CoIn2Ti6 in P-62m / DFT (r2SCAN) / bulk modulus B 110 GPa
As4Ca5Sr3 in C2 / hybrid DFT (HSE06) / ΔHf -1.0 eV atom⁻¹
AuTe2Br in Cm / hybrid DFT (HSE06) / calculated SOC-corrected band gap 0.00 eV
Cd2SeTe in P-4m2 / r²SCAN+rVV10 / energy above the hull (EAH) 15 meV atom⁻¹ / atomization energy per atom 2.57 eV atom⁻¹ / theoretical density 5.71 g cm⁻³ / formation enthalpy with spin-orbit coupling -0.602 eV atom⁻¹